Compound & Space group & System & Method & Result \\
\hline
rhombohedral Sn$_{5}$STe$_{4}$ & R-3m, No. 166 & under 4 GPa & r2SCAN & relative volume change -7.128 % \\
beta-Si3N4 & P63/m & B on Si's site next to P on Si's site & HSE06 & (1+/0) donor level above the valence band 0.31 eV; (1+/0) donor level below the conduction band 5.47 eV; (0/2-) transition level above the valence band 4.43 eV; (0/2-) transition level below the conduction band 1.35 eV \\
KLi2AcAs2 & P-3m1 & - & r²SCAN+rVV10 & DOS effective mass m$_{d}$* of the conduction band 2.2 m₀; effective density of states for electrons at T = 300 K 8.4e+19 per cm³; energy distance from the lowest conduction band to the next 1.48 eV; hole effective mass m$_{p}$* 0.61 m₀; hole DOS effective mass 1.2 m₀; N$_{V}$ (300 K) 3.3e+19 per cm³ \\
rhombohedral B$_{12}$AsP & R3m, No. 160 & - & PBEsol & optical anisotropy Δn (n$_{e}$ − n$_{o}$) 0.021 \\